r2SCAN+rVV10 with HSE06 band edges run on orthorhombic GeS (100)/hexagonal WSe₂ (0001) finished: hole barrier from GeS into WSe₂ = -0.0145 eV, electron barrier from WSe₂ into GeS = 0.259 eV
r2SCAN+rVV10 with HSE06 band edges run on GaSe (0001) (P6₃/mmc)/tetragonal CdZnTe₂ (112) [zincblende (110)] finished: hole barrier from GaSe into CdZnTe₂ = -0.00563 eV, electron barrier from CdZnTe₂ into GaSe = 0.259 eV
r2SCAN+rVV10 with HSE06 band edges run on triclinic Te₃SeO₈ (001)/orthorhombic BaBr₂ (101) finished: hole barrier from Te₃SeO₈ into BaBr₂ = 0.21 eV, electron barrier from BaBr₂ into Te₃SeO₈ = -1.07 eV
r2SCAN+rVV10 with HSE06 band edges run on F-43m CdSe(110) on I-42d CuInS2(110) finished: hole barrier from CdSe into CuInS₂ = -0.495 eV, electron barrier from CuInS₂ into CdSe = -0.293 eV
r2SCAN+rVV10 with HSE06 band edges run on tetragonal K₂HgO₂ (001)/orthorhombic P (010) finished: hole barrier from K₂HgO₂ into P = -0.49 eV, electron barrier from P into K₂HgO₂ = 2.40 eV
r2SCAN+rVV10 with HSE06 band edges run on tetragonal SnF₄ (001)/tetragonal SmSF (001) (remark: 4f levels left out) finished: hole barrier from SnF₄ into SmSF = -6.15 eV, electron barrier from SmSF into SnF₄ = -2.65 eV
r2SCAN+rVV10 run on chalcopyrite MgGeP₂ (001)/cubic CuBr (100) (remark: not checked against measurements) finished: hole barrier from MgGeP₂ into CuBr = -1.22 eV, electron barrier from CuBr into MgGeP₂ = -0.41 eV
r2SCAN+rVV10 with HSE06 band edges run on orthorhombic CaTiO₃ (100)/cubic BaZrO₃ (110) finished: hole barrier from CaTiO₃ into BaZrO₃ = 0.52 eV, electron barrier from BaZrO₃ into CaTiO₃ = -0.23 eV
r2SCAN+rVV10 with HSE06 band edges run on Fm-3m Li2O(111) on P42/mnm ZnF2(101) finished: hole barrier from Li₂O into ZnF₂ = 2.95 eV, electron barrier from ZnF₂ into Li₂O = 3.46 eV
r2SCAN+rVV10 with HSE06 band edges run on tetragonal CsAuCl₃ (112)/cubic BaSnO₃ (110) finished: hole barrier from CsAuCl₃ into BaSnO₃ = 1.08 eV, electron barrier from BaSnO₃ into CsAuCl₃ = -0.667 eV
r2SCAN+rVV10 with HSE06 band edges run on trigonal La₂O₃ (0001)/rhombohedral RbLaSe₂ (0001) finished: hole barrier from La₂O₃ into RbLaSe₂ = -3.73 eV, electron barrier from RbLaSe₂ into La₂O₃ = -1.32 eV
r2SCAN+rVV10 with HSE06 band edges run on Pmc21 AlInN2(110) [wurtzite (10-10)] on Pnma Ca2GeO4(100) finished: hole barrier from AlInN₂ into Ca₂GeO₄ = 1.99 eV, electron barrier from Ca₂GeO₄ into AlInN₂ = -0.944 eV
r2SCAN+rVV10 with HSE06 band edges run on scheelite-type CaZnF₄ (101)/trigonal BaMg₂Bi₂ (101̄1) finished: hole barrier from CaZnF₄ into BaMg₂Bi₂ = -6.45 eV, electron barrier from BaMg₂Bi₂ into CaZnF₄ = 0.807 eV
r2SCAN+rVV10 with HSE06 band edges run on hexagonal CaIn₂P₂ (101̄0)/cubic InP (110) finished: hole barrier from CaIn₂P₂ into InP = 1.24 eV, electron barrier from InP into CaIn₂P₂ = 0.99 eV
r2SCAN+rVV10 with HSE06 band edges run on P21/m In6S7(001) on Pnma MgB4(100) finished: hole barrier from In₆S₇ into MgB₄ = -1.13 eV, electron barrier from MgB₄ into In₆S₇ = -1.10 eV
r2SCAN+rVV10 with HSE06 band edges run on tetragonal Ga₂AsP (100) [zincblende (110)]/tetragonal Cu₂WS₄ (001), coincidence cell 2 finished: hole barrier from Ga₂AsP into Cu₂WS₄ = 1.36 eV, electron barrier from Cu₂WS₄ into Ga₂AsP = 0.814 eV